Sc5Ge2Te2 (Cmce), scandium diffusing interstitially, path: the easiest by r2SCAN on a learned potential's paths -> diffusion energy barrier 0.61 eV
BN, Cr migration by the interstitial mechanism, zinc-blende, charge 0 by r2SCAN (remark: At the highest saddle the closed shell isn't the lowest electronic state; this method missed its lab check) -> migration energy barrier for 3D percolation 4.39 eV
bixbyite yttrium oxide, chlorine diffusing interstitially, q=+1 by HSE06 (remark: this method missed its lab check) -> migration energy barrier for 3D percolation 1.69 eV
L12 Cu3Al, copper diffusing interstitially, path: the easiest by r2SCAN on a learned potential's paths -> diffusion energy barrier 0.09 eV
antifluorite potassium sulfide, vacancy-mediated potassium self-diffusion, q=-1 by CCSD(T) embedded in RPA+ (remark: not checked against measurements) -> migration energy for a single jump over the shortest distance (3.70 Å) 0.30 eV
SiC, B migration by the interstitial mechanism, 4H, charge +3 by CCSD(T) embedded in RPA+ (remark: this method missed its lab check) -> migration barrier in the (0 0 1) plane 1.47 eV
zincblende zinc telluride, argon diffusing interstitially, q=0 by RPA+ on r2SCAN's orbitals (remark: this method missed its lab check) -> migration energy barrier for 3D percolation 0.97 eV
fluorite-type calcium fluoride, copper diffusing interstitially, q=+1 by RPA+ on HSE06's orbitals (remark: r2SCAN's value in the smaller cell, where this and the later corrections are taken, differs from the larger cell's by 0.27 eV; this method missed its lab check) -> migration energy barrier for 3D percolation 1.59 eV
Al2O3, Ge migration by the vacancy mechanism, corundum, on Al's site, paired with a vacancy of Al, charge -2 by HSE06 (remark: this method missed its lab check) -> migration barrier in the (0 0 1) plane 2.35 eV
anatase titanium dioxide, tungsten diffusing interstitially, q=+6 by r2SCAN (remark: In r2SCAN a form with the displaced host atom further from the guest, or the host further rearranged, lies up to 0.5 eV below the lowest compact form) -> migration energy (Em) for three-dimensional transport 2.61 eV
WSe2 (P63/mmc), K migration by the interstitial mechanism, bulk 2H, charge +1 by r2SCAN (remark: r2SCAN's barrier changed by -0.31 eV from the smaller supercell to the larger, so it may not be converged in the cell's size) -> migration barrier in the (0 0 1) plane 1.47 eV
Ti7TaC8 (Fm-3m), vacancy-mediated carbon self-diffusion, path: the easiest by r2SCAN on a learned potential's paths -> diffusion energy barrier 4.20 eV